Computed values

At the r2SCAN+U level, monoclinic Sr3BiMnO6 in P21/c shows a unit cell volume (Z = 4) of 674.1 Å³. According to BLYP+D3(BJ)+SOC, cubic Cd4TeSe3 in P-43m has a unit cell volume of 239.9 Å³ and a number of formula units Z of 1. At the DFT (LDA) level, Heusler ZrPd2In shows a unit cell volume (Z = 4) of 270.6 Å³. According to SCAN+rVV10, trigonal Ru3Zr2Si in P-3m1 has a unit cell volume (Z = 1) of 92.96 Å³. At the DFT-PBE level, L12 Pt3Sn in Pm-3m shows a unit cell volume of 66.96 Å³ and a number of atoms in the cell of 4. At the MACE-MPA-0 (machine-learned potential) level, Cr2Hf2C3 in R3m shows a unit cell volume (hexagonal axes, Z = 3) of 238.5 Å³ and a volume per atom of 11.36 Å³. According to DFT-PBEsol, tetragonal TiSi3C4 in P-4m2 has a unit cell volume (8 atoms) of 87.85 Å³ and a volume per atom of 10.98 Å³. According to DFT-HSE06, tetragonal CdRuNi2C in P4/mmm has a unit cell volume (Z = 1) of 59.62 Å³. According to DFT-PBEsol, orthorhombic MgHg2Se3 in Cmc21 has a unit cell volume (Z = 4) of 669.7 Å³. According to DFT-r2SCAN, orthorhombic NbCd in Pmma has a unit cell volume (4 atoms) of 76.25 Å³. At the DFT-r2SCAN level, TlNa4Cl5 in Immm shows a unit cell volume of 494.1 Å³ and a number of formula units Z of 2. At the MACE-MPA-0 (machine-learned potential) level, orthorhombic Zn5S2Se2Te in Imm2 shows a unit cell volume (20 atoms) of 467.8 Å³.